Compound & Symmetry & Method & Result \\
\hline
ScIrPd2H2 & I4/mmm & GGA-PBEsol & unit cell volume 133.1 Å³; number of formula units Z 2; volume per atom 11.09 Å³ \\
InGaNAs & R3m, no. 160 & vdW-DF & unit-cell volume (hexagonal axes) 258.2 Å³; number of formula units Z 3 \\
BiAsSe$_2$Te & R3m, no. 160 & SevenNet-l3i5+D3(BJ) (machine-learned potential) & unit-cell volume (hexagonal axes, Z = 3) 394.7 Å³ \\
NiMn & R-3m & GGA-PBE & volume of the unit cell (hexagonal axes) 64.91 Å³; number of formula units Z 3 \\